Calculated properties

According to r2SCAN + SOC, BiCrS2 [R-3m] has a magnetocrystalline energy of -0.11 meV per magnetic atom.